DFT results

Formula & Symmetry & Theory & Unit cell volume (hexagonal axes) [Å³] & Number of formula units Z \\
\hline
Zr$_2$VAl$_3$ & R$\bar{3}$m, no. 166 & r2SCAN-L & 325.6 & 3 \\